At the r2SCAN+rVV10 level, uzonite (tetraarsenic pentasulfide) shows a unit cell volume of 454.5 Å³ and a number of formula units Z of 2.